Calculated properties

MnO(PO4) (space group C2/c)
functional: r2SCAN+U
G: 55.7 GPa
E: 138 GPa
Poisson's ratio σ: 0.24
density ρ: 3.58 g cm⁻³
bulk modulus B: 70.4 GPa
universal anisotropy index (5G_V/G_R + K_V/K_R − 6): 3.3